DFT results

Compound & Space group & Method & Remark & Result \\
\hline
BeO$_{2}$H$_{2}$(001) on top of TeO$_{2}$(101) & - & r²SCAN+rVV10 with HSE06 band edges & - & valence offset (film less substrate) -1.32 eV; conduction offset (film less substrate) 2.16 eV \\
YZrAg$_{4}$ & Cmmm, no. 65 & SCAN & - & energy of formation -0.24 eV per atom \\
NaLi$_{3}$Si$_{6}$ & Pnma, no. 62 & r²SCAN & may be too low, without LO-TO splitting & highest phonon frequency 457 cm-1 \\
amorphous Sn38In35Si27 oxide & - & r²SCAN+rVV10 & a learned potential made the glass & Cahill-Pohl minimum thermal conductivity at 300 K 0.94 W/(m K); Cahill-Pohl minimum thermal conductivity at high temperature 1.1 W/(m K); longitudinal speed of sound 5.08 km/s; transverse speed of sound 2.67 km/s \\